{"formula": "BaS₄Zr", "sg": "C2/c, No. 15", "xc": "HSE06", "cell volume (24 atoms) [Å³]": 724.2}